Simulation summary

formula; symmetry; system; functional; result
K₂Li₂SrBi₂; R3̄m, rhombohedral; -; an independent-particle absorption spectrum (r2SCAN, shifted to HSE06+D3's gap); computed optical absorption edge minus bandgap 0.23 eV
strontium zincate; Pnma, orthorhombic; gap: HSE06, wavelength: 589, thickness: 500; an independent-particle absorption spectrum (r2SCAN, shifted to HSE06's gap); "computed optical absorption edge minus bandgap 0.03 eV; RI at 589 nm 1.94; optical birefringence at 589 nm 0.038"